Computed values

Pd<sub>4</sub>SiGe (Imma) was studied in HISS, where its average volume per atom equals 14.8 Å³ per atom. Within r2SCAN+rVV10, DyIBr<sub>2</sub> (C2/m) is found to have a per-atom electron population of the occupied Dy(5d) states of 1.8, a per-atom electron population of the occupied I(5p) states of 5.3, a DOS-weighted average of E − E<sub>VBM</sub> over occupied I 5p states of -0.88 eV, a per-atom electron population of the occupied Br(4p) states of 5.3 and a DOS-weighted average of E − E<sub>VBM</sub> over occupied Br 4p states of -1.80 eV.